Computed values

Q: What does r²SCAN+U give for Li5V3O6F2 (Pmma) (element: Li)?
A: The average binding energy of lithium to the host lattice is 3.00 eV, the average open-circuit voltage (OCV) for full lithium removal is 3.00 V, the volume change upon lithium uptake relative to the lithium-free structure is -16.1 % and the ΔE vs. competing phases (all Li extracted) is 76 meV atom⁻¹.